Simulation summary

| crystal | space group | method | mean Bader charge (Zn) [e] | mean Bader charge (Co) [e] | mean Bader charge (O) [e] |
|---|---|---|---|---|---|
| Co4ZnO8 | C2/m | r2SCAN+U | 1.43 | 1.59 | -0.97 |